Within r2SCAN-L, Cs₅HF₄ [No. 12] is found to have a unit cell volume of 552.0 Å³ and a number of formula units Z of 2.

Within r2SCAN+rVV10, palladium tin selenide (PdSnSe₂) [No. 166] is found to have a unit cell volume (hexagonal axes) of 252.4 Å³, a number of atoms in the cell of 12 and a volume per atom of 21.03 Å³.

Within DFT (r2SCAN), copper scandium oxide (Cu₆ScO₈) [No. 225] is found to have a unit cell volume of 751.2 Å³, a number of formula units Z of 4 and a volume per atom of 12.52 Å³.

Within DFT (r2SCAN), ZnBaOSe [No. 186] is found to have a unit cell volume (Z = 2) of 184.2 Å³ and a volume per atom of 23.02 Å³.

Within MS2, TiCa₂GeO₆ [No. 87] is found to have a unit cell volume (Z = 2) of 216.2 Å³.

MgLaNi2As2 [P-3m1] was studied in DFT (r2SCAN), where its unit cell volume equals 103.7 Å³ and its number of atoms in the cell equals 6.

the Sr-Ag-Au-Bi compound Sr₄AgAu₃Bi₄ [No. 215] was studied in r2SCAN+rVV10, where its unit cell volume equals 357.2 Å³ and its number of atoms in the cell equals 12.

Within r2SCAN+rVV10, CuAcTeO₆ [No. 149] is found to have a unit cell volume of 124.0 Å³ and a number of formula units Z of 1.

Within PW91, GaAlNP [P3m1] is found to have a unit cell volume (Z = 1) of 64.49 Å³.

the Ti-Fe-Cu-Al compound TiFeCuAl [No. 216] was studied in DFT-PBEsol, where its unit cell volume (16 atoms) equals 200.9 Å³.

Al4N3As [Pmm2] was studied in DFT-PBEsol, where its unit cell volume equals 100.6 Å³, its number of formula units Z equals 1 and its volume per atom equals 12.57 Å³.

Within DFT-PBE, hafnium cobalt phosphide (HfCo₄P₂) [No. 136] is found to have a unit cell volume of 166.3 Å³ and a number of atoms in the cell of 14.